* Sb2Te2S in R-3m, element: Sb: r2SCAN+rVV10, harmonic one-dimensional root-mean-square displacement of antimony at 298 K from r2SCAN 0.124 Å